{"compound": "trigonal TaZrLaO6", "space_group": "P321, no. 150", "method": "r2SCAN", "theoretical density [g/cm³]": 6.80, "energy above the convex hull of competing phases [meV atom⁻¹]": 27, "E_coh per atom [eV/atom]": 7.41}
{"compound": "hexagonal Sm5Ge3C", "space_group": "P6_3/mcm, no. 193", "method": "r2SCAN", "theoretical density [g/cm³]": 7.46, "energy above the convex hull of competing phases [meV atom⁻¹]": 64, "density of states at the Fermi level [per eV per atom]": 0.85}
{"compound": "hexagonal BeBa4O3Te2", "space_group": "P6_3/mmc, no. 194", "method": "r2SCAN", "theoretical density [g/cm³]": 4.82, "energy above the convex hull of competing phases [meV atom⁻¹]": 55}
{"compound": "tetragonal BaNaTeCl", "space_group": "P4/nmm, no. 129", "method": "vdW-DF-cx", "theoretical density [g/cm³]": 4.23, "energy above the convex hull of competing phases [meV atom⁻¹]": 86}
{"compound": "orthorhombic yttrium manganite", "space_group": "Pnma, no. 62", "experiment": "YMnO3 (hexagonal, P63cm): density = 5.14 g/cm³ (single crystal)", "method": "PBE+U", "theoretical density [g/cm³]": 5.43}
{"compound": "rhombohedral Sn2Rb2O3", "space_group": "R-3m, no. 166", "method": "r2SCAN+rVV10", "theoretical density [g/cm³]": 4.78, "energy above the convex hull of competing phases [meV atom⁻¹]": -53, "E_coh per atom [eV/atom]": 4.07}
{"compound": "Ba4Ti3GeO12", "space_group": "Amm2", "system": "no spin", "method": "r2SCAN+rVV10", "theoretical density [g/cm³]": 6.32, "E_coh per atom [eV/atom]": 6.32}
{"compound": "tetragonal IrRu3Si2", "space_group": "P4/mmm, no. 123", "method": "PBE", "theoretical density [g/cm³]": 11.60, "energy above the convex hull of competing phases [meV atom⁻¹]": 81, "E_coh per atom [eV/atom]": 6.50, "density of states at the Fermi level [per eV per atom]": 0.78}
{"compound": "tetragonal potassium hexabromorhenate (K2ReBr6)", "space_group": "I4/m, no. 87", "experiment": "K2ReBr6 (J1_1 type, Fm-3m): density = 4.4 g/cm³ (X-ray density)", "method": "r2SCAN+rVV10", "theoretical density [g/cm³]": 4.54, "energy above the convex hull of competing phases [meV atom⁻¹]": -74, "E_coh per atom [eV/atom]": 3.26}
{"compound": "CsCl-type CdLa", "space_group": "Pm-3m, no. 221", "method": "r2SCAN", "theoretical density [g/cm³]": 6.88, "energy above the convex hull of competing phases [meV atom⁻¹]": -33, "E_coh per atom [eV/atom]": 2.87, "density of states at the Fermi level [per eV per atom]": 0.99}
{"compound": "V2GeC", "space_group": "P63/mmc", "experiment": "density = 6.49 g/cm³ (theoretical density from lattice parameters)", "method": "r2SCAN", "theoretical density [g/cm³]": 6.60, "energy above the convex hull of competing phases [meV atom⁻¹]": -34, "E_coh per atom [eV/atom]": 5.75, "density of states at the Fermi level [per eV per atom]": 0.62}
{"compound": "monoclinic Au4TeI2", "space_group": "C2/m, no. 12", "method": "r2SCAN+D4", "theoretical density [g/cm³]": 8.84, "energy above the convex hull of competing phases [meV atom⁻¹]": 34}
{"compound": "Mo2CoB2", "space_group": "Immm", "method": "r2SCAN", "theoretical density [g/cm³]": 8.93, "energy above the convex hull of competing phases [meV atom⁻¹]": -8, "E_coh per atom [eV/atom]": 6.13, "density of states at the Fermi level [per eV per atom]": 0.52}
{"compound": "TaO2I", "space_group": "Cmcm", "method": "r2SCAN+rVV10", "theoretical density [g/cm³]": 7.41, "energy above the convex hull of competing phases [meV atom⁻¹]": -22, "E_coh per atom [eV/atom]": 6.25}
{"compound": "monoclinic Co4F15", "space_group": "P2/m, no. 10", "method": "r2SCAN+U", "theoretical density [g/cm³]": 2.77, "energy above the convex hull of competing phases [meV atom⁻¹]": 54}
{"compound": "Rb2TlMgF6", "space_group": "Fm-3m", "method": "r2SCAN+U", "theoretical density [g/cm³]": 5.17}
{"compound": "rhombohedral barium zirconium borate (BaZr(BO3)2)", "space_group": "R-3c, no. 167", "method": "r2SCAN", "theoretical density [g/cm³]": 4.37, "energy above the convex hull of competing phases [meV atom⁻¹]": -30, "E_coh per atom [eV/atom]": 6.89}
{"compound": "trigonal thulium oxyselenide (Tm2O2Se)", "space_group": "P-3m1, no. 164", "method": "r2SCAN", "theoretical density [g/cm³]": 9.10, "energy above the convex hull of competing phases [meV atom⁻¹]": -80}
{"compound": "AlMo2C MAX phase", "space_group": "P6_3/mmc, no. 194", "method": "r2SCAN+rVV10", "theoretical density [g/cm³]": 7.30, "energy above the convex hull of competing phases [meV atom⁻¹]": 72, "E_coh per atom [eV/atom]": 6.04, "density of states at the Fermi level [per eV per atom]": 0.42}
{"compound": "La2CuTcO6", "space_group": "P21/c", "method": "r2SCAN+rVV10", "theoretical density [g/cm³]": 7.13, "energy above the convex hull of competing phases [meV atom⁻¹]": 2, "E_coh per atom [eV/atom]": 6.27}
{"compound": "rock-salt HfC", "space_group": "Fm-3m", "experiment": "density = 12.3 g/cm³ (rocksalt, 298 K), a = 4.641 Å", "method": "PBEsol", "theoretical density [g/cm³]": 12.95, "mean distance to the closest neighbouring atom [angstrom]": 2.303, "cell parameter a [angstrom]": 4.605, "mean distance d_avg of the 6 nearest atoms from the Hf site [angstrom]": 2.303}
{"compound": "Mg2TiSnO6", "space_group": "R3", "method": "PBEsol", "theoretical density [g/cm³]": 4.794, "mean distance to the closest neighbouring atom [angstrom]": 1.974, "cell parameter a [angstrom]": 5.171, "lattice constant c [angstrom]": 13.96, "average distance from Ti to its 6 nearest neighbors [angstrom]": 1.989, "average distance from Sn to its 6 nearest neighbors [angstrom]": 2.087}
{"compound": "triclinic Cs3NiO6", "space_group": "P1, no. 1", "method": "r2SCAN+U", "theoretical density [g/cm³]": 4.00}
{"compound": "LiMnSi2O6", "space_group": "C2/c", "method": "r2SCAN+U+rVV10", "theoretical density [g/cm³]": 3.48, "energy above the convex hull of competing phases [meV atom⁻¹]": 6}
{"compound": "monoclinic GaInSe2S", "space_group": "Cc, no. 9", "method": "r2SCAN", "theoretical density [g/cm³]": 4.67, "energy above the convex hull of competing phases [meV atom⁻¹]": 24, "E_coh per atom [eV/atom]": 3.36}
{"compound": "triclinic Mn3NiMg2O8", "space_group": "P-1, no. 2", "method": "r2SCAN", "theoretical density [g/cm³]": 4.55, "energy above the convex hull of competing phases [meV atom⁻¹]": 25, "E_coh per atom [eV/atom]": 5.10}
{"compound": "2H-tantalum diselenide", "space_group": "P6_3/mmc, no. 194", "experiment": "density = 8.66 g/cm³ (2H)", "method": "r2SCAN+rVV10", "theoretical density [g/cm³]": 8.43}
{"compound": "chalcopyrite CuBSe2", "method": "PBE", "theoretical density [g/cm³]": 5.58, "energy above the convex hull of competing phases [meV atom⁻¹]": 15, "E_coh per atom [eV/atom]": 3.87}
{"compound": "orthorhombic Fe2SrOSe2", "space_group": "Pmmn, no. 59", "method": "r2SCAN", "theoretical density [g/cm³]": 5.03, "energy above the convex hull of competing phases [meV atom⁻¹]": 32, "E_coh per atom [eV/atom]": 4.55}
{"compound": "orthorhombic SrBaAs2", "space_group": "P2_12_12_1, no. 19", "method": "PBE", "theoretical density [g/cm³]": 4.40, "energy above the convex hull of competing phases [meV atom⁻¹]": 61, "E_coh per atom [eV/atom]": 3.38}
{"compound": "orthorhombic NiZrTbSb4", "space_group": "Pmm2, no. 25", "method": "r2SCAN", "theoretical density [g/cm³]": 7.99, "energy above the convex hull of competing phases [meV atom⁻¹]": 43, "density of states at the Fermi level [per eV per atom]": 0.38}
{"compound": "rhombohedral TiKO2", "space_group": "R-3m, no. 166", "method": "r2SCAN+rVV10", "theoretical density [g/cm³]": 3.98, "energy above the convex hull of competing phases [meV atom⁻¹]": 89, "E_coh per atom [eV/atom]": 5.54, "density of states at the Fermi level [per eV per atom]": 0.22}